Calculated properties

| Formula | Symmetry | System | Functional | CBM depth below vacuum [eV] |
|---|---|---|---|---|
| RbClF(100) surface | I4/mmm | d_slab = 7.9 Å | rSCAN | 2.75 |